First-principles data

At the r2SCAN+rVV10 level, Ta4BTe8 (space group Pbam) shows a mean onsite force constant of the tantalum atoms of 241 N/m, a mean onsite force constant of the boron atoms of 248 N/m and a mean onsite force constant of the tellurium atoms of 123 N/m.
According to r2SCAN+U, Ca3Ni3PdO8 (space group R-3m) has a mean onsite force constant of the calcium atoms of 171 N/m, a mean onsite force constant of the nickel atoms of 162 N/m, a mean onsite force constant of the palladium atoms of 582 N/m and a mean onsite force constant of the oxygen atoms of 180 N/m.
At the r²SCAN level, CaNiAl9 (space group P6_3/mmc) shows a mean onsite force constant of the calcium atoms of 36 N/m, a mean onsite force constant of the nickel atoms of 163 N/m and a mean onsite force constant of the aluminum atoms of 102 N/m.
According to r2SCAN+U+rVV10, cesium tetrachlorocobaltate (space group Pnma) has a mean onsite force constant of the cesium atoms of 27 N/m, a mean onsite force constant of the cobalt atoms of 165 N/m and a mean onsite force constant of the chlorine atoms of 62 N/m.
According to r2SCAN+U, tetragonal strontium nickel molybdate has a mean onsite force constant of the strontium atoms of 98 N/m, a mean onsite force constant of the nickel atoms of 196 N/m, a mean onsite force constant of the molybdenum atoms of 580 N/m and a mean onsite force constant of the oxygen atoms of 197 N/m.
At the r²SCAN level, BaSi2P2 (space group P4_2mc) shows a mean onsite force constant of the barium atoms of 57 N/m, a mean onsite force constant of the silicon atoms of 204 N/m and a mean onsite force constant of the phosphorus atoms of 153 N/m.
According to r2SCAN+rVV10, KYGeS4 (space group P2_1) has a mean onsite force constant of the potassium atoms of 25 N/m, a mean onsite force constant of the yttrium atoms of 122 N/m, a mean onsite force constant of the germanium atoms of 287 N/m and a mean onsite force constant of the sulfur atoms of 129 N/m.
According to r2SCAN+rVV10, CdZnTeSe (space group Cc) has a mean onsite force constant of the cadmium atoms of 84 N/m, a mean onsite force constant of the zinc atoms of 90 N/m, a mean onsite force constant of the tellurium atoms of 120 N/m and a mean onsite force constant of the selenium atoms of 124 N/m.
At the r2SCAN+rVV10 level, TlAgTe (space group Pnma) shows a mean onsite force constant of the thallium atoms of 22 N/m, a mean onsite force constant of the silver atoms of 39 N/m and a mean onsite force constant of the tellurium atoms of 71 N/m.
According to r2SCAN+U, Mn2(HPO3)F2 (space group Pnma) has a mean onsite force constant of the manganese atoms of 147 N/m, a mean onsite force constant of the hydrogen atoms of 162 N/m, a mean onsite force constant of the phosphorus atoms of 965 N/m, a mean onsite force constant of the oxygen atoms of 328 N/m and a mean onsite force constant of the fluorine atoms of 90 N/m.
At the r²SCAN level, BaMo2O4(PO4)2 (space group P2_1/c) shows a mean onsite force constant of the barium atoms of 76 N/m, a mean onsite force constant of the molybdenum atoms of 778 N/m, a mean onsite force constant of the phosphorus atoms of 968 N/m and a mean onsite force constant of the oxygen atoms of 326 N/m.
At the r2SCAN+rVV10 level, Ba8SrSb6 (space group R-3) shows a mean onsite force constant of the barium atoms of 51 N/m, a mean onsite force constant of the strontium atoms of 32 N/m and a mean onsite force constant of the antimony atoms of 61 N/m.
At the r²SCAN level, ZrCu5 (space group F-43m) shows a mean onsite force constant of the zirconium atoms of 117 N/m and a mean onsite force constant of the copper atoms of 125 N/m.
According to r2SCAN+U, Sr2ZrVO6 (space group P-1) has a mean onsite force constant of the strontium atoms of 97 N/m, a mean onsite force constant of the zirconium atoms of 373 N/m, a mean onsite force constant of the vanadium atoms of 346 N/m and a mean onsite force constant of the oxygen atoms of 174 N/m.
According to r2SCAN+U, orthorhombic nickel arsenate has a mean onsite force constant of the nickel atoms of 206 N/m, a mean onsite force constant of the arsenic atoms of 724 N/m and a mean onsite force constant of the oxygen atoms of 264 N/m.
At the r2SCAN+U level, Ba2Cu2NiF12 (space group P-1) shows a mean onsite force constant of the barium atoms of 80 N/m, a mean onsite force constant of the copper atoms of 394 N/m, a mean onsite force constant of the nickel atoms of 273 N/m and a mean onsite force constant of the fluorine atoms of 112 N/m.